First-principles data

Ba<sub>3</sub>PbBi<sub>6</sub>Se<sub>13</sub> (P2<sub>1</sub>/m); r2SCAN+rVV10; V<sub>zz</sub> at the Pb nucleus: 3.48 ×10²¹ V/m²; Pb quadrupolar asymmetry parameter η<sub>Q</sub>: 0.16
BaIrSi<sub>2</sub> (R-3m); r2SCAN; color coordinate L*: 70; a*: -1; CIELAB yellow-blue coordinate b*: 16; chroma C*: 16
Ti2PdPt2 (P4/mbm); r2SCAN; V<sub>zz</sub> at the Ti nucleus: 3.37 ×10²¹ V/m²; Ti quadrupolar asymmetry parameter η<sub>Q</sub>: 0.82; size of the Ti NMR quadrupolar coupling C<sub>Q</sub>: 20.1 MHz; Ti NQR frequency ν<sub>NQR</sub> (highest line): 4.00 MHz; Pd quadrupolar asymmetry parameter η<sub>Q</sub>: 0.00
Ba<sub>2</sub>CoOsO<sub>6</sub> (I4/mmm), at the lattice parameters of Sr<sub>2</sub>CoOsO<sub>6</sub>; PBEsol; total magnetic moment per atom: 0.39 μ_B/atom